{"formula": "BaTiO3/NaNbO3 heterojunction, (001) orientation, at the in-plane lattice constant of KTaO3", "xc": "a dielectric-dependent hybrid with spin–orbit coupling", "hole barrier from BaTiO3 into NaNbO3 [eV]": 0.075, "theoretical energy gap of BaTiO3 [eV]": 3.197, "theoretical energy gap of NaNbO3 [eV]": 3.147}
{"formula": "CsRbSiSeS2", "sg": "No. 12", "xc": "r²SCAN+rVV10", "principal EFG component V_zz at the Cs site [×10²¹ V/m²]": 3.90, "EFG asymmetry parameter η at the Cs site": 0.34, "abs(C_Q) for Cs [MHz]": 0.323, "highest ν_NQR(Cs) [MHz]": 0.068, "principal EFG component V_zz at the Rb site [×10²¹ V/m²]": 3.45, "EFG asymmetry parameter η at the Rb site": 0.02}
{"formula": "defect chalcopyrite CdIn2Se4", "xc": "Boltzmann equation in r²SCAN+rVV10", "coherence fraction κ_C/(κ_P + κ_C) at room temperature from r2SCAN BTE calculations [%]": 1.47, "ratio of κ_L in the most conductive direction to that in the least conductive at room temperature (Boltzmann transport, r²SCAN)": 1.28, "lattice thermal conductivity along the least conductive direction at room temperature (BTE, r2SCAN) [W/(m K)]": 3.32, "mean relative phonon linewidth at room temperature (BTE, r2SCAN) [%]": 1.09, "mean κ_lat at room temperature obtained by solving the phonon Boltzmann equation with r2SCAN force constants [W/(m K)]": 3.64}
{"formula": "intermetallic YAu4Sn2", "sg": "No. 166", "xc": "DFT-r2SCAN", "DOS at E_F with SOC [per eV per atom]": 0.42}
{"formula": "rock-salt CaTe", "sg": "No. 225", "xc": "r²SCAN+rVV10 and r²SCAN", "dimensionless Fröhlich coupling strength for electrons": 1.12, "polaronic binding energy of a conduction electron [meV]": 31, "m*_pol (electron) [m₀]": 0.45, "Fröhlich α (holes)": 1.20, "polaron binding energy for holes [meV]": 34, "h⁺ polaron eff. mass [m₀]": 0.70}
{"formula": "hafnium niobium carbide (Hf2NbC3)", "sg": "No. 164", "case": "(10-10) face, film thickness 8.4 Å", "xc": "DFT-HSE06", "theoretical E_gap [eV]": 0.0}
{"formula": "thallium molybdenum fluoride (Tl2MoF5)", "sg": "No. 15", "xc": "r²SCAN+U", "largest spin magnetic moment in an atom-centered sphere [μB]": 1.73, "average spin splitting within 1 eV below the valence band maximum [eV]": 0.034, "splitting between spin-up and spin-down bands averaged over the bottom 1 eV of empty states [eV]": 0.021, "altermagnetic stabilisation energy, min E_other − min E_AM [meV per magnetic atom]": 0.0}
{"formula": "β-Al0.75Ga1.25O3/β-Al1.5In0.5O3 on β-Al1.5In0.5O3(010)", "xc": "a dielectric-dependent hybrid with spin–orbit coupling", "electron barrier from β-Al0.75Ga1.25O3 into β-Al1.5In0.5O3 [eV]": 0.030, "theoretical energy gap of β-Al0.75Ga1.25O3 [eV]": 5.792, "theoretical energy gap of β-Al1.5In0.5O3 [eV]": 6.116}